When a thin film exposing the (110) face of BaCd (~9 Å thick, outermost Ba replaced by Y) is calculated with r2SCAN, the theoretical band gap is 0.0 eV.

When Ti₅MoSb₂ (space group P4̄m2) is calculated with LDA, the theoretical band gap is 0.0 eV.

When CuHg₂BS₄ (space group I4̄) (300 K) is calculated with r2SCAN, the lattice thermal conductivity within one 100 nm grain (a) is 0.72 W/(m K), the lattice thermal conductivity within one 100 nm grain (b) is 0.72 W/(m K) and the lattice thermal conductivity within one 100 nm grain (c) is 0.45 W/(m K).

When Hf₃Ni₂Cu (space group Cmmm) is calculated with r2SCAN, the width of hyperbolic range is 0.00 eV and the mean interband ε2 from 800 to 2500 nm is 35.